DFT results

According to EAM (force field), monoclinic Co2PdNi4 in C2/m, No. 12 has a unit cell volume of 163.4 Å³, a number of atoms in the cell of 14 and a volume per atom of 11.67 Å³. According to r2SCAN meta-GGA, double perovskite Sr2AlNbO6 has a unit cell volume of 472.4 Å³ and a number of formula units Z of 4. According to PBE+D3(BJ), monoclinic Mg3As2 in C2/m, No. 12 has a unit cell volume of 209.9 Å³ and a number of formula units Z of 2. At the r2SCAN meta-GGA level, Ba2Ru3O10 in C2/m shows a cell volume of 778.8 Å³ and a number of atoms in the cell of 60. At the r2SCAN meta-GGA level, TiAgAl2 in P-6m2 shows a cell volume of 65.10 Å³ and a number of atoms in the cell of 4. At the MS1 level, trigonal In3NPSb in P3m1, No. 156 shows a volume of the unit cell (6 atoms) of 150.1 Å³ and a volume per atom of 25.02 Å³. At the optB86b-vdW level, HfTe in I41md shows a cell volume V of 186.3 Å³ and a number of formula units Z of 4. At the RPBE level, Ba4B11O20F in Cmc21 (remark: it relaxed far from the starting structure) shows a cell volume (144 atoms) of 1895 Å³.